Q: What does r²SCAN+rVV10 give for Rb2AgAs [Cmcm]?
A: The cell volume V (16 atoms) is 512.8 Å³.

Q: What does PET-OMATPES (a learned potential that was trained on r²SCAN), at its own relaxed structure and not DFT's give for cementite (Fe3C) [Pnma]?
A: The volume of the conventional unit cell (16 atoms) is 153.4 Å³.

Task: estimate the optPBE-vdW result for CrAgTe4 [P2/m] (remark: not the ground state).
Answer: cell volume 172.0 Å³ and number of formula units Z 1

Q: What does GGA-PBEsol give for YZnPtGe2 [F222]?
A: The unit cell volume (Z = 4) is 352.6 Å³.

Task: estimate the HSE result for Cd4SeS2Te [Pm].
Answer: cell volume V 229.0 Å³ and number of formula units Z 1

Task: estimate the r²SCAN result for LiMgAlS3 [Cc].
Answer: unit cell volume 500.9 Å³ and number of formula units Z 4

Q: What does GGA-PBE give for GeSiC2 [R3m]?
A: The volume of the conventional unit cell (hexagonal axes) is 142.8 Å³ and the number of atoms in the cell is 12.

Task: estimate the GGA-PBEsol result for HfZrSiP [R3m].
Answer: cell volume V (hexagonal axes, Z = 3) 221.3 Å³

Q: What does DFT-LDA give for alpha-tin monosulfide?
A: The volume of the conventional unit cell (Z = 4) is 183.9 Å³.

Task: estimate the PET-OMat-S (machine-learned potential) result for ZrNbV4 [F-43m].
Answer: cell volume V 381.0 Å³ and number of formula units Z 4

Task: estimate the GGA-PBEsol result for Na2BrI [Imma].
Answer: unit cell volume 939.8 Å³ and number of formula units Z 8

Task: estimate the r²SCAN result for wollastonite-type calcium metagermanate.
Answer: unit cell volume 434.1 Å³, number of atoms in the cell 30 and volume per atom 14.47 Å³

Task: estimate the GGA-PBEsol result for YAuOS [Cmme].
Answer: volume of the unit cell 273.3 Å³, number of atoms in the cell 16 and volume per atom 17.08 Å³

Q: What does GGA-PBEsol give for Sn3SiO8 [P3]?
A: The cell volume is 256.3 Å³, the number of formula units Z is 1 and the volume per atom is 21.36 Å³.

Q: What does GGA-PBEsol give for ZrCuPb2 [P4/nmm]?
A: The unit-cell volume (8 atoms) is 168.5 Å³.

Task: estimate the GGA-PBEsol result for kesterite CuAgZnSnSe4.
Answer: unit cell volume 385.6 Å³, number of formula units Z 2 and volume per atom 24.10 Å³